At the r2SCAN+rVV10 level, cesium indium antimonide (Cs$_3$In$_2$Sb$_3$) (space group Cmcm) shows a unit cell volume (Z = 4) of 1255 Å³.
According to PBEsol, LaGeAsO6 (space group P312) has a unit cell volume of 110.4 Å³ and a number of atoms in the cell of 9.
At the r²SCAN level, ZnBeSi$_2$N$_4$ (space group Pc) shows a unit cell volume of 148.8 Å³ and a number of atoms in the cell of 16.
According to r²SCAN, Sr2Cu5Zn4 (space group Fmmm) has a unit cell volume of 788.0 Å³ and a number of formula units Z of 4.
According to r2SCAN+rVV10, cesium aluminum titanium oxide (CsAlTiO$_4$) (space group C2/m) has a unit cell volume of 502.9 Å³ and a number of formula units Z of 4.
At the r²SCAN level, Zn₂AlNSe₂ (space group Cmc2₁, #36) shows a unit cell volume of 428.5 Å³ and a number of formula units Z of 4.
According to PBE, Tb2FeIr5B2 (space group P4/mbm) has a unit cell volume of 291.0 Å³ and a number of atoms in the cell of 20.
At the r2SCAN+rVV10 level, C12H10Cl2HgN4 (space group P-1) shows a unit cell volume of 658.3 Å³, a number of formula units Z of 2 and a volume per atom of 11.35 Å³.
According to r²SCAN, the Hf-Cu-Ga compound HfCuGa (space group P6$_3$/mmc) has a unit cell volume (6 atoms) of 95.82 Å³.
At the PET-OMat-S (machine-learned potential) level, Nb$_2$CN (space group P3m1) shows a unit cell volume of 55.91 Å³ and a number of formula units Z of 1.
At the HSE06 level, ZnTe (zinc telluride) shows a unit cell volume (8 atoms) of 232.6 Å³ and a volume per atom of 29.07 Å³.
At the WC level, titanium niobium nitride (TiNb$_7$N$_8$) (space group P2/m) shows a unit cell volume of 168.1 Å³ and a number of atoms in the cell of 16.
At the PBEsol level, tin silicide (SnSi$_3$) (space group Cm) shows a unit cell volume of 605.2 Å³ and a number of atoms in the cell of 24.
According to r²SCAN, lithium silver fluoride (LiAgF$_4$) (space group I4/mcm) has a unit cell volume of 280.8 Å³ and a number of formula units Z of 4.
At the PBEsol level, antiperovskite La3InN (space group Pm-3m) shows a unit cell volume of 130.0 Å³, a number of atoms in the cell of 5 and a volume per atom of 25.99 Å³.
At the PET-MAD-S 1.6 (machine-learned potential) level, niobium vanadium silicide (NbVSi$_2$) (space group Immm) shows a unit cell volume of 115.3 Å³ and a number of formula units Z of 2.
According to SCAN, NbNi3 (space group P63/mmc) has a unit cell volume (8 atoms) of 95.04 Å³.
According to PBE+D3(BJ), W$_4$SeTe$_7$ (space group Pm) has a unit cell volume of 289.8 Å³, a number of formula units Z of 1 and a volume per atom of 24.15 Å³.
At the r2SCAN+U level, NiTeO3 (space group Pnma) shows a unit cell volume (20 atoms) of 234.8 Å³.
According to r2SCAN+rVV10, Hf$_2$ON$_2$ (space group P1) has a unit cell volume of 504.4 Å³ and a number of atoms in the cell of 40.
According to HISS, copper silver chloride (Cu$_3$AgCl$_4$) (space group I$\bar{4}$2m) has a unit cell volume of 346.7 Å³, a number of atoms in the cell of 16 and a volume per atom of 21.67 Å³.
At the PBE level, TaSbO5 (space group I4mm) shows a unit cell volume (Z = 2) of 267.2 Å³.
According to SevenNet-l3i5 (machine-learned potential), MgCdS2 (space group P3m1) has a unit cell volume of 98.61 Å³ and a number of atoms in the cell of 4.
At the MACE-MPA-0+D3(BJ) (machine-learned potential) level, Cs$_2$Pb$_2$Br$_3$Cl$_3$ (space group Fmmm) shows a unit cell volume of 1571 Å³ and a number of formula units Z of 4.